DFT results

At the DFT (r2SCAN) level, intermetallic ScTaMoIr (F$\bar{4}$3m, #216) shows a unit cell volume (16 atoms) of 263.8 Å³.
According to HSEsol+SOC, rocksalt barium monotelluride (Fm$\bar{3}$m, #225) has a unit-cell volume of 337.4 Å³ and a number of atoms in the cell of 8.
At the DFT (PBE) level, matlockite-type BaFI shows a unit cell volume (Z = 2) of 182.4 Å³.
At the HSE06+D3 level, Sr$_{2}$SCl$_{2}$ (R$\bar{3}$m, #166) shows a unit cell volume (hexagonal axes) of 453.9 Å³ and a number of atoms in the cell of 15.
According to PET-OMat-S (machine-learned potential), Hg$_{3}$STe$_{2}$ (P3m1, #156) has a conventional cell volume (Z = 1) of 201.4 Å³ and a volume per atom of 33.57 Å³.
At the LAK level, otavite (CdCO3) (R-3c) shows a cell volume (hexagonal axes) of 353.4 Å³ and a number of formula units Z of 6.
According to DFT (r2SCAN), AlBN$_{2}$ (R3m, #160) has a volume of the conventional unit cell (hexagonal axes) of 98.38 Å³, a number of atoms in the cell of 12 and a volume per atom of 8.199 Å³.
According to r²SCAN0, SrPtTeO$_{6}$ (P312, #149) has a unit cell volume of 125.4 Å³ and a number of atoms in the cell of 9.